{"formula": "titanium dioxide", "sg": "Pbcn, orthorhombic", "xc": "r2SCAN", "cell volume (Z = 8) [Å³]": 247.2}
{"formula": "La₄O₅Te", "sg": "I-4, tetragonal", "xc": "r2SCAN", "cell volume [Å³]": 399.8, "number of atoms in the cell": 20}
{"formula": "SrMg₂SnSi", "sg": "I4mm, tetragonal", "xc": "BLYP", "cell volume [Å³]": 266.4, "number of formula units Z": 2}
{"formula": "ordered LaAu₂ZnAl₀.₅Ga₀.₅", "sg": "C222, orthorhombic", "xc": "HSE06", "cell volume [Å³]": 424.4, "number of atoms in the cell": 20}
{"formula": "Mn2Rh2SbIn3", "sg": "Pm", "xc": "MACE-MPA-0 (machine-learned potential)", "cell volume (Z = 1) [Å³]": 147.6, "volume per atom [Å³]": 18.45}
{"formula": "Ga₆PAs₂Sb₃", "sg": "Cm, monoclinic", "xc": "HSE06", "cell volume [Å³]": 606.0, "number of formula units Z": 2}
{"formula": "Ta₃V₂CrC", "sg": "Fd-3m, cubic", "xc": "r2SCAN", "cell volume (Z = 16) [Å³]": 1567}
{"formula": "tetragonal YNbO4", "sg": "I41/a", "xc": "r2SCAN", "cell volume (Z = 4) [Å³]": 296.8}
{"formula": "cubic barium metaplumbate", "xc": "PBEsol", "cell volume (Z = 1) [Å³]": 82.88}
{"formula": "PtNiSi", "sg": "P6₃/mmc, hexagonal", "xc": "PET-OMat-S (machine-learned potential)", "cell volume (6 atoms) [Å³]": 76.97, "volume per atom [Å³]": 12.83}
{"formula": "zinc oxide", "sg": "P6₃mc, hexagonal", "xc": "r2SCAN", "cell volume (8 atoms) [Å³]": 95.06}
{"formula": "Mo₈Al₃B", "sg": "P422, tetragonal", "xc": "LDA", "cell volume (12 atoms) [Å³]": 168.9}
{"formula": "Sr3PtAl3Sn2", "sg": "P-62m", "xc": "r2SCAN-L", "cell volume (Z = 1) [Å³]": 227.5, "volume per atom [Å³]": 25.28}
{"formula": "Ba2RuTaO6", "sg": "Fm-3m", "xc": "PBE", "cell volume [Å³]": 544.9, "number of formula units Z": 4}
{"formula": "ZrFe3Ge2", "sg": "Pmmn", "xc": "r2SCAN", "cell volume [Å³]": 528.8, "number of formula units Z": 6}
{"formula": "Ti₃VC₃N", "sg": "Pmmm, orthorhombic", "xc": "r2SCAN", "cell volume [Å³]": 77.04, "number of formula units Z": 1, "volume per atom [Å³]": 9.630}
{"formula": "InBN₂", "sg": "P-6m2, hexagonal", "xc": "LDA", "cell volume (Z = 1) [Å³]": 44.12}
{"formula": "Li₃AgLu₄S₈", "sg": "P-3m1, trigonal", "xc": "PBEsol", "cell volume [Å³]": 307.1, "number of atoms in the cell": 16}
{"formula": "NaSc₃HgAs₄", "sg": "P-43m, cubic", "xc": "PBE", "cell volume (9 atoms) [Å³]": 248.6}
{"formula": "Mn₃AuN", "sg": "Pm-3m, cubic", "xc": "MACE-MPA-0 (machine-learned potential)", "remark": "not the ground state", "cell volume [Å³]": 62.72, "number of formula units Z": 1}
{"formula": "Zr₅AsSb₃", "sg": "P6₃/mcm, hexagonal", "xc": "LDA", "cell volume [Å³]": 363.8, "number of formula units Z": 2}
{"formula": "ordered Sr₀.₅Ca₀.₅Rh₂Sn₂", "sg": "Cmmm, orthorhombic", "xc": "PET-MAD-S 1.6 (machine-learned potential)", "cell volume (20 atoms) [Å³]": 446.1}
{"formula": "zirconium dioxide", "sg": "Pbcn, orthorhombic", "xc": "rigid-ion Morse (force field)", "cell volume (12 atoms) [Å³]": 151.6}
{"formula": "CaZrN₂O₈", "sg": "P-3, trigonal", "xc": "r2SCAN", "cell volume (Z = 1) [Å³]": 131.5, "volume per atom [Å³]": 10.96}